DFT-PBEsol gives TaGeSe2 in P63/mmc a formation energy per atom of -0.5 eV atom⁻¹.